{"compound": "Na2WO4", "space_group": "I-42m", "method": "PET-OMat-S (machine-learned potential)", "unit cell volume [Å³]": 279.4, "number of atoms in the cell": 14, "volume per atom [Å³]": 19.95}
{"compound": "Ba2GaGeN", "space_group": "P21/m", "method": "r²SCAN+rVV10", "unit cell volume [Å³]": 265.8, "number of atoms in the cell": 10}
{"compound": "tetragonal Fe3 Ni1 Pt1", "space_group": "#99", "method": "MACE-MPA-0 (machine-learned potential)", "unit-cell volume [Å³]": 127.0, "number of atoms in the cell": 10}
{"compound": "cubic Al1 Li7", "space_group": "#229", "method": "DFT (PBE)", "unit cell volume (Z = 2) [Å³]": 287.2}